Calculated properties

1. PuGa2 (space group P6/mmm): r2SCAN meta-GGA calculated density 9.67 g/cc; vs lab value: density 9.77 g/cm³ (AlB2 type, X-ray)
2. amorphous Si50Al31B19 oxide: r2SCAN+rVV10 (remark: a learned potential made the glass) mass density (ρ) 2.299 g/cc, Young's modulus of elasticity 64.1 GPa, average cation coordination 3.89, average bond length d_avg 1.633 Å, formation energy -2.92 eV/atom
3. BaSnNbN3 (space group P21/c): r2SCAN+rVV10 calculated density 6.34 g/cc, energy relative to competing phases 5 meV atom⁻¹, cohesive energy (E_coh) 5.40 eV/atom
4. amorphous Hf68Al18Zr14 oxynitride with 18% N: r2SCAN+rVV10 (remark: a learned potential made the glass) mass density (ρ) 8.365 g/cc, Young's modulus of elasticity 164 GPa, average cation coordination 6.01, average bond length d_avg 2.090 Å, formation energy -3.25 eV/atom
5. PrH3 (praseodymium hydride) (space group Pnma): r2SCAN meta-GGA calculated density 5.68 g/cc; vs lab value: PrH3 (Fm-3m): density 5.813 g/cm³ (X-ray)
6. Ba3Sc2O6 (barium scandium oxide) (space group I4/mmm): r2SCAN meta-GGA calculated density 5.385 g/cc, average nearest-neighbor distance ⟨d_NN⟩ 2.212 Å, lattice parameter along the a axis 4.149 Å, unit-cell edge length c 21.41 Å, average Sc-site bond length (5 nearest neighbors) 2.077 Å
7. non-crystalline In12.6Zn11.8Zr9.1Hf5.9O60.6: r2SCAN+rVV10 (remark: a learned potential made the glass) mass density (ρ) 6.72 g/cc
8. Cl2 Li1 N1 Y2 (space group P-3m1): r2SCAN+D4 calculated density 4.27 g/cc, energy relative to competing phases 73 meV atom⁻¹, total DOS at the Fermi energy 0.18 per eV per atom
9. La2ScSnN (lanthanum scandium tin nitride) (space group P4/mmm): r2SCAN meta-GGA calculated density 6.282 g/cc, average nearest-neighbor distance ⟨d_NN⟩ 2.611 Å, lattice parameter along the a axis 5.225 Å, unit-cell edge length c 4.409 Å, average Sc-site bond length (2 nearest neighbors) 2.205 Å
10. Rb12Th6Se19 (rubidium thorium selenide) (space group Cm): r2SCAN+rVV10 calculated density 5.08 g/cc, energy relative to competing phases 31 meV atom⁻¹, cohesive energy (E_coh) 4.44 eV/atom
11. TaW3NiSi7 (tantalum tungsten nickel silicide) (space group Pmm2): DFT (PBEsol) calculated density 9.124 g/cc, average nearest-neighbor distance ⟨d_NN⟩ 2.473 Å, lattice parameter along the a axis 3.115 Å, cell length b 8.711 Å, unit-cell edge length c 6.624 Å, average Ta-site bond length (8 nearest neighbors) 2.647 Å
12. Mo3Ge2 (space group I4/mcm): r2SCAN meta-GGA calculated density 9.57 g/cc, energy relative to competing phases 86 meV atom⁻¹, cohesive energy (E_coh) 5.00 eV/atom, total DOS at the Fermi energy 0.55 per eV per atom
13. ScRh3O6 (scandium rhodium oxide) (space group R-3): r2SCAN meta-GGA calculated density 6.88 g/cc, energy relative to competing phases 45 meV atom⁻¹, cohesive energy (E_coh) 5.33 eV/atom
14. Ca-Pt-Al compound CaPtAl3 (space group I4mm): r2SCAN meta-GGA calculated density 5.35 g/cc, energy relative to competing phases 85 meV atom⁻¹, cohesive energy (E_coh) 4.45 eV/atom, total DOS at the Fermi energy 0.39 per eV per atom
15. Ag4 Ga3 O32 S8 Sb1 (space group C2/m): r2SCANh calculated density 4.11 g/cc, energy relative to competing phases 23 meV atom⁻¹
16. Ba3MgRe2O9 (barium magnesium rhenium oxide) (space group P-3m1): r2SCAN meta-GGA calculated density 8.00 g/cc, energy relative to competing phases 9 meV atom⁻¹, cohesive energy (E_coh) 5.78 eV/atom
17. Co8Pd (space group I4/mmm): r2SCAN meta-GGA calculated density 9.38 g/cc, cohesive energy (E_coh) 4.62 eV/atom, total DOS at the Fermi energy 0.69 per eV per atom
18. a-FeTaNbP (atomic ratio Fe:Ta:Nb:P = 63:14:8:15): r2SCAN meta-GGA (remark: a learned potential made the glass) mass density (ρ) 9.20 g/cc
19. zircon-type LuVO4 (space group I41/amd): r2SCAN meta-GGA calculated density 6.26 g/cc, energy relative to competing phases -207 meV atom⁻¹, cohesive energy (E_coh) 6.61 eV/atom; vs lab value: density 6.23 g/cm³ (zircon type)
20. AgPb2Nb3O10 (silver lead niobium oxide) (space group Imm2): r2SCAN meta-GGA calculated density 7.11 g/cc, energy relative to competing phases 10 meV atom⁻¹, cohesive energy (E_coh) 5.81 eV/atom
21. Sc2Co12P7 (scandium cobalt phosphide) (space group P-6): r2SCAN meta-GGA calculated density 7.08 g/cc
22. SrAuSb (space group P63/mmc): r2SCAN meta-GGA calculated density 7.96 g/cc, energy relative to competing phases -132 meV atom⁻¹, cohesive energy (E_coh) 3.61 eV/atom, total DOS at the Fermi energy 0.03 per eV per atom
23. SrMg2In2N4 (strontium magnesium indium nitride) (space group P-3m1): r2SCAN meta-GGA calculated density 5.30 g/cc, cohesive energy (E_coh) 3.83 eV/atom
24. Zn2RhIr3S8 (space group P-43m): r2SCAN meta-GGA calculated density 7.12 g/cc, energy relative to competing phases 4 meV atom⁻¹, cohesive energy (E_coh) 4.47 eV/atom